r2SCAN predicts that Ba5SrTi4O14 (Amm2) has a longest distance from Sr to its first shell of neighbours of 2.830 Å.